Calculated properties

Y2SiO5 in Pnma by r²SCAN → d_NN(Si–O) 1.63 Å, d_NN(Y–O) 2.23 Å
Gd3MoO7 in Pnma by r2SCAN+U → d_NN(Mo–O) 1.87 Å, d_NN(Gd–O) 2.28 Å
pyrochlore Ho₂Ti₂O₇ by r²SCAN → d_NN(Ti–O) 1.95 Å, d_NN(Ho–O) 2.18 Å
Cs₂RuCl₄F₂ in I4/mmm, #139 by r2SCAN+rVV10 → d_NN(Ru–F) 1.89 Å, d_NN(Ru–Cl) 2.35 Å, d_NN(Cs–Cl) 3.52 Å